Calculated properties

Q: What does PET-OMAD-S (machine-learned potential) give for LiCa [P4/mmm] (remark: doubtful: the cell and its end members may not have kept one structure)?
A: The alloy formation energy referenced to the Fm3̄m phases of calcium and lithium is 14.61 meV/atom.